DFT results

r2SCAN run on IrZrNd(102) surface [No. 62] finished: surface energy per unit area = 1.33 J/m2
r2SCAN run on LaHfZr₄GeNbO₁₆(122) surface [No. 4] finished: surface energy per unit area = 1.26 J/m2